calcium zinc germanide (Ca<sub>2</sub>Zn<sub>3</sub>Ge) (Pmc2<sub>1</sub>, No. 26)
functional: DFT (r2SCAN)
abs. cross section per particle volume (small sphere in water, 400–700 nm): 15 μm²/μm³
abs. cross section per particle volume (small sphere in water, 700–1350 nm): 5.2 μm²/μm³

Mg-Au-Zn-Sn compound Mg<sub>2</sub>Au<sub>4</sub>ZnSn (R-3m, No. 166)
functional: DFT (r2SCAN)
abs. cross section per particle volume (small sphere in water, 400–700 nm): 9.4 μm²/μm³
abs. cross section per particle volume (small sphere in water, 700–1350 nm): 2.4 μm²/μm³

CaAu2Zn3 (P6/mmm)
functional: DFT (r2SCAN)
abs. cross section per particle volume (small sphere in water, 400–700 nm): 21 μm²/μm³
abs. cross section per particle volume (small sphere in water, 700–1350 nm): 1.9 μm²/μm³

CePd2Zn3 (P6/mmm)
functional: DFT (r2SCAN)
abs. cross section per particle volume (small sphere in water, 400–700 nm): 26 μm²/μm³
abs. cross section per particle volume (small sphere in water, 700–1350 nm): 5.0 μm²/μm³

SmCu4Ag (F-43m)
functional: DFT (r2SCAN)
abs. cross section per particle volume (small sphere in water, 400–700 nm): 19 μm²/μm³
abs. cross section per particle volume (small sphere in water, 700–1350 nm): 7.4 μm²/μm³

V-W-Mo compound VW<sub>2</sub>Mo (Fm-3m, No. 225)
functional: DFT (r2SCAN)
abs. cross section per particle volume (small sphere in water, 400–700 nm): 11 μm²/μm³
abs. cross section per particle volume (small sphere in water, 700–1350 nm): 4.0 μm²/μm³

Ca2Ir3AuGa4 (P-4m2)
functional: DFT (r2SCAN)
abs. cross section per particle volume (small sphere in water, 400–700 nm): 19 μm²/μm³
abs. cross section per particle volume (small sphere in water, 700–1350 nm): 4.6 μm²/μm³

lanthanum nickel gold arsenide (La<sub>2</sub>Ni<sub>4</sub>AuAs<sub>3</sub>) (P-4m2, No. 115)
functional: DFT (r2SCAN)
abs. cross section per particle volume (small sphere in water, 400–700 nm): 18 μm²/μm³
abs. cross section per particle volume (small sphere in water, 700–1350 nm): 6.6 μm²/μm³

Sc<sub>8</sub>GeTe<sub>4</sub>Se<sub>3</sub> (R-3m, No. 166)
functional: DFT (r2SCAN)
abs. cross section per particle volume (small sphere in water, 400–700 nm): 18 μm²/μm³
abs. cross section per particle volume (small sphere in water, 700–1350 nm): 13 μm²/μm³

LaYRhPt (Amm2)
functional: DFT (r2SCAN)
abs. cross section per particle volume (small sphere in water, 400–700 nm): 15 μm²/μm³
abs. cross section per particle volume (small sphere in water, 700–1350 nm): 5.1 μm²/μm³

Ba-Sr-Ca compound BaSrCa<sub>4</sub> (F-43m, No. 216)
functional: DFT (r2SCAN)
abs. cross section per particle volume (small sphere in water, 400–700 nm): 85 μm²/μm³
abs. cross section per particle volume (small sphere in water, 700–1350 nm): 7.0 μm²/μm³

Ca-Pd-Ga compound Ca<sub>2</sub>PdGa<sub>6</sub> (P-3m1, No. 164)
functional: DFT (r2SCAN)
abs. cross section per particle volume (small sphere in water, 400–700 nm): 16 μm²/μm³
abs. cross section per particle volume (small sphere in water, 700–1350 nm): 3.3 μm²/μm³

YScAg (I4mm)
functional: DFT (r2SCAN)
abs. cross section per particle volume (small sphere in water, 400–700 nm): 24 μm²/μm³
abs. cross section per particle volume (small sphere in water, 700–1350 nm): 7.7 μm²/μm³

Ni4S (P-421c)
functional: DFT (r2SCAN)
abs. cross section per particle volume (small sphere in water, 400–700 nm): 14 μm²/μm³
abs. cross section per particle volume (small sphere in water, 700–1350 nm): 6.4 μm²/μm³

tantalum sulfide (Ta<sub>2</sub>S) (Pbcm, No. 57)
functional: DFT (r2SCAN)
abs. cross section per particle volume (small sphere in water, 400–700 nm): 12 μm²/μm³
abs. cross section per particle volume (small sphere in water, 700–1350 nm): 3.8 μm²/μm³

Cu-Zn compound CuZn<sub>2</sub> (Cmcm, No. 63)
functional: DFT (r2SCAN)
abs. cross section per particle volume (small sphere in water, 400–700 nm): 15 μm²/μm³
abs. cross section per particle volume (small sphere in water, 700–1350 nm): 1.6 μm²/μm³